DFT results

formula & space group & functional & result \\
\hline
orthorhombic Sc4InS2 & Cmcm & DFT-r2SCAN & energy above the convex hull 6 meV atom⁻¹; cohesive energy 4.91 eV atom⁻¹; density of states at the Fermi level 0.65 per eV per atom; bare electronic specific heat coefficient γ 10.78 mJ/(mol K²); theoretical density 4.13 g/cm^3 \\
tetragonal La2Au3Ga4Sn & P-4m2 & DFT-r2SCAN & energy above the convex hull 15 meV atom⁻¹; cohesive energy 3.99 eV atom⁻¹; density of states at the Fermi level 0.34 per eV per atom; bare electronic specific heat coefficient γ 8.1 mJ/(mol K²); theoretical density 9.81 g/cm^3; formation enthalpy with spin-orbit coupling -0.737 eV atom⁻¹ \\
orthorhombic Y2RhCuAl4 & Amm2 & DFT-r2SCAN & energy above the convex hull 4 meV atom⁻¹; cohesive energy 4.71 eV atom⁻¹; density of states at the Fermi level 0.40 per eV per atom; bare electronic specific heat coefficient γ 7.52 mJ/(mol K²); theoretical density 5.07 g/cm^3 \\
tetragonal europium iron arsenide (EuFe2As2) & I4/mmm & DFT-r2SCAN & energy above the convex hull 0.0 meV atom⁻¹; cohesive energy 4.10 eV atom⁻¹; density of states at the Fermi level 0.23 per eV per atom; bare electronic specific heat coefficient γ 2.70 mJ/(mol K²); theoretical density 7.19 g/cm^3 \\
tetragonal HfNb2N & P4/nmm & DFT-r2SCAN & energy above the convex hull 62 meV atom⁻¹; cohesive energy 6.90 eV atom⁻¹; density of states at the Fermi level 0.56 per eV per atom; bare electronic specific heat coefficient γ 5.24 mJ/(mol K²); theoretical density 10.41 g/cm^3; formation enthalpy with spin-orbit coupling -0.895 eV atom⁻¹ \\
Y4Sb3Se & Cmmm & r2SCAN+rVV10 & energy above the convex hull 5 meV atom⁻¹; cohesive energy 5.14 eV atom⁻¹; density of states at the Fermi level 0.23 per eV per atom; bare electronic specific heat coefficient γ 4.40 mJ/(mol K²); theoretical density 5.90 g/cm^3; formation enthalpy with spin-orbit coupling -1.578 eV atom⁻¹ \\
monoclinic Y5PdS4 & C2/m & DFT-r2SCAN & energy above the convex hull 22 meV atom⁻¹; cohesive energy 5.62 eV atom⁻¹; density of states at the Fermi level 0.45 per eV per atom; bare electronic specific heat coefficient γ 10.5 mJ/(mol K²); theoretical density 5.16 g/cm^3 \\
rhombohedral SiAsPo3 & R-3 & r2SCAN+rVV10 & energy above the convex hull 131 meV atom⁻¹; cohesive energy 2.97 eV atom⁻¹; density of states at the Fermi level 0.001 per eV per atom; bare electronic specific heat coefficient γ 0.005 mJ/(mol K²); theoretical density 7.65 g/cm^3; formation enthalpy with spin-orbit coupling 0.124 eV atom⁻¹ \\
trigonal Ti5Ni7 & P-3m1 & DFT-r2SCAN & energy above the convex hull 82 meV atom⁻¹; cohesive energy 5.01 eV atom⁻¹; density of states at the Fermi level 0.80 per eV per atom; bare electronic specific heat coefficient γ 22.7 mJ/(mol K²); theoretical density 7.03 g/cm^3 \\
tetragonal LaCu2Al2 & I4/mmm & DFT-r2SCAN & energy above the convex hull 66 meV atom⁻¹; cohesive energy 4.15 eV atom⁻¹; density of states at the Fermi level 0.57 per eV per atom; bare electronic specific heat coefficient γ 6.65 mJ/(mol K²); theoretical density 5.61 g/cm^3 \\
monoclinic La8Au2In & C2/m & DFT-r2SCAN & energy above the convex hull 28 meV atom⁻¹; cohesive energy 4.16 eV atom⁻¹; density of states at the Fermi level 0.83 per eV per atom; bare electronic specific heat coefficient γ 21.4 mJ/(mol K²); theoretical density 7.61 g/cm^3; formation enthalpy with spin-orbit coupling -0.473 eV atom⁻¹ \\
hexagonal Hf4ZnC2As & P-6m2 & DFT-r2SCAN & energy above the convex hull 99 meV atom⁻¹; cohesive energy 6.46 eV atom⁻¹; density of states at the Fermi level 0.52 per eV per atom; bare electronic specific heat coefficient γ 9.76 mJ/(mol K²); theoretical density 11.36 g/cm^3; formation enthalpy with spin-orbit coupling -0.837 eV atom⁻¹ \\